DFT results

crystal; symmetry; functional; remark; net moment [μB per formula unit]
intermetallic Co3Pd4Ni; Pmm2; r2SCAN meta-GGA; another spin order may be lower; 8.24